Simulation summary

Formula & Symmetry & Case & Theory & Result \\
\hline
CaIn$_{5}$Rh & #123 & - & r2SCAN meta-GGA & interband part of Im ε(ω) at a photon energy of 0.5 eV 41; interband part of Im ε(ω) at a photon energy of 0.75 eV 35; interband part of Im ε(ω) at a photon energy of 1 eV 44; interband part of Im ε(ω) at a photon energy of 1.25 eV 38; interband part of Im ε(ω) at a photon energy of 1.5 eV 39; interband part of Im ε(ω) at a photon energy of 2 eV 23 \\
B$_{2}$Fe$_{5}$SiW$_{2}$ & #127 & - & r2SCAN meta-GGA & density of states at the Fermi energy including spin-orbit interaction 0.58 per eV per atom; cohesive energy E$_{c}$ including the spin-orbit interaction 5.68 eV/atom \\
ordered Ga$_{0.5}$Al$_{0.5}$P & #115 & - & r2SCAN meta-GGA & V$_{zz}$(Ga) 0.016 ×10²¹ V/m²; asymmetry parameter of the electric field gradient at Ga 0.00; magnitude of C$_{Q}$(Ga) 0.066 MHz; Ga NQR frequency ν$_{NQR}$ (highest line) 0.033 MHz; V$_{zz}$(Al) 0.00 ×10²¹ V/m²; V$_{zz}$(P) -2.26 ×10²¹ V/m² \\
CrF$_{6}$K & #148 & - & r2SCAN+U & V$_{zz}$(K) 0.78 ×10²¹ V/m²; asymmetry parameter of the electric field gradient at K 0.00; magnitude of C$_{Q}$(K) 1.13 MHz; K NQR frequency ν$_{NQR}$ (highest line) 0.565 MHz; V$_{zz}$(Cr) -12.5 ×10²¹ V/m²; asymmetry parameter of the electric field gradient at Cr 0.00 \\
Cr$_{3}$Rh$_{13}$ & #38 & - & r2SCAN meta-GGA & atomic volume 14 Å³ per atom \\
BaSrMg4Cu2In2 & P4mm & 1 + 1 superlattice & DFT (PBEsol) & DOS near E$_{F}$ (about ±0.4 eV) 0.651 states/eV per atom \\
S$_{2}$Sc$_{6}$Se$_{3}$Te & #12 & - & r2SCAN meta-GGA & calculated SOC-corrected band gap 0.00 eV \\
SrLaCu3 & Cmcm & - & r2SCAN meta-GGA & C11 58.5 GPa; C12 23.2 GPa; C13 22.9 GPa; C22 28.9 GPa; C23 28.1 GPa; C33 59.6 GPa \\